Computed values

When NiIrGe2 [Pmn2_1, #31] is calculated with r2SCAN, the unit cell volume (Z = 2) is 116.8 Å³.

We ran PBE on FeSb2 [Pnnm] and found that its unit cell volume (Z = 2) is 123.7 Å³.

When NdNiO3 [Pnma] is calculated with r2SCAN, the volume of the unit cell (Z = 4) is 220.6 Å³ and the volume per atom is 11.03 Å³.

When BaSr4Ca [P4/mmm, #123] is calculated with HSEsol, the conventional cell volume is 322.7 Å³, the number of atoms in the cell is 6 and the volume per atom is 53.79 Å³.

When CaSiN2 [Pbca] is calculated with r2SCAN0, the volume of the unit cell (Z = 16) is 762.9 Å³ and the volume per atom is 11.92 Å³.

We ran r2SCAN+D3(BJ) on VZrS3Te [P3m1, #156] and found that its volume of the unit cell (Z = 1) is 135.1 Å³ and its volume per atom is 22.52 Å³.

When RuAl5 [P2/m] is calculated with PBEsol, the cell volume V (Z = 1) is 89.69 Å³.

When Zr3InB [Pm-3m, #221] is calculated with r2SCAN, the conventional cell volume (5 atoms) is 101.1 Å³.

We ran r2SCAN on LiNbIrIn [F-43m, #216] and found that its cell volume is 253.8 Å³, its number of formula units Z is 4 and its volume per atom is 15.86 Å³.

When K2GeSnBi2 [P3m1, #156] is calculated with optB86b-vdW, the volume of the conventional unit cell (6 atoms) is 217.1 Å³.

When NbNi6Sb [Pmm2, #25] is calculated with r2SCAN, the conventional cell volume (Z = 1) is 98.08 Å³.

We ran PBEsol on SnGe2STe2 [Imm2, #44] and found that its volume of the unit cell (Z = 2) is 307.8 Å³.

When FrEuPS4 [P2_1/m, #11] is calculated with r2SCAN+rVV10, the conventional cell volume (14 atoms) is 385.4 Å³.

When Co [Im-3m, #229] is calculated with PBEsol, the unit cell volume is 21.15 Å³ and the number of atoms in the cell is 2.

We ran PBEsol on In6AlAs6P [R3m, #160] and found that its unit-cell volume (hexagonal axes) is 1133 Å³, its number of atoms in the cell is 42 and its volume per atom is 26.98 Å³.

We ran r2SCAN on Ca2HfTiO6 [P21/m] and found that its unit cell volume is 238.6 Å³, its number of formula units Z is 2 and its volume per atom is 11.93 Å³.

When HfTi2SiO8 [Pmmm] is calculated with SevenNet-l3i5 (machine-learned potential), the unit-cell volume is 128.1 Å³ and the number of formula units Z is 1.

We ran r2SCAN on Hf3VB8 [P6/mmm] and found that its volume of the unit cell (12 atoms) is 112.2 Å³.

We ran r2SCAN+U on BaSrMn2O6 [Fm-3m, #225] and found that its unit cell volume is 458.4 Å³ and its number of formula units Z is 4.

We ran PBEsol on LiCaAuAl [F-43m, #216] and found that its unit cell volume (Z = 4) is 289.2 Å³.

When HfTi4Re3Cd2 [P4mm, #99] is calculated with r2SCAN+rVV10, the conventional cell volume (Z = 1) is 169.5 Å³.

We ran SevenNet-l3i5 (machine-learned potential) on AlGa3C2O2 [Fmm2, #42] and found that its unit cell volume is 392.7 Å³, its number of formula units Z is 4 and its volume per atom is 12.27 Å³.

We ran SCAN+rVV10 on W2TiSi2C5 [P3m1, #156] and found that its unit cell volume (Z = 1) is 118.2 Å³.

We ran r2SCAN on HfCu6Zn2Al2Si2 [Immm, #71] and found that its cell volume V (26 atoms) is 345.3 Å³.